rhombohedral InAl4As4Sb (space group R3m, rhombohedral) by r²SCAN => unit cell volume (hexagonal axes) 755.7 Å³, number of formula units Z 3